[vdW-DF3-opt2] ZrO2 in P42/nmc: net magnetic moment = 0.00 μB/formula unit
[r2SCAN] Ta3Ru12Ga10Ge in Amm2: net magnetic moment = 0.00 μB/formula unit
[r2SCAN] VNi6Pt2 in C2/m: net magnetic moment = 3.4 μB/formula unit
[HSE06] NbKO₂ in P6₃/mmc, #194: net magnetic moment = 0.00 μB/formula unit
[r2SCAN] D019 MoRh3 in P63/mmc: net magnetic moment = 0.00 μB/formula unit
[r2SCAN] AlFe₂B₂ MAB phase: net magnetic moment = 2.99 μB/formula unit
[PBE] Al₃Ni₄Sc₂C₃ in Cmcm, #63: net magnetic moment = 0.00 μB/formula unit
[r2SCAN+rVV10] BiCo₂Th₂ in Pmmn, #59: net magnetic moment = 0.00 μB/formula unit
[r2SCAN] Al₂Ru₂CaB in P4/mmm, #123: net magnetic moment = 0.00 μB/formula unit
[r2SCAN] CuPdRb₂F₆ in Fm3̄m, #225 (remark: another spin order may be lower): net magnetic moment = 1.0 μB/formula unit
[r2SCAN] Sr2HoTaO6 in Fm-3m (remark: 4f moments left out): net magnetic moment = 0.00 μB/formula unit
[r2SCAN] CsTiTe2 in C2/c: net magnetic moment = 1.0 μB/formula unit